Simulation summary

| Crystal | Space group | Method | Result |
|---|---|---|---|
| Hf2Ni3Si | R-3m, No. 166 | r2SCAN | cell volume V (hexagonal axes) 245.5 Å³; number of formula units Z 3 |
| Ga4PN2As | Amm2, No. 38 | MACE-MPA-0 (machine-learned potential) | cell volume V 265.2 Å³; number of atoms in the cell 16; volume per atom 16.58 Å³ |
| RuNi2Cd | Fm-3m | vdW-DF | cell volume V (16 atoms) 230.9 Å³ |
| Hf3TiC2Se2 | P3m1, No. 156 | r2SCAN | cell volume V (8 atoms) 122.2 Å³ |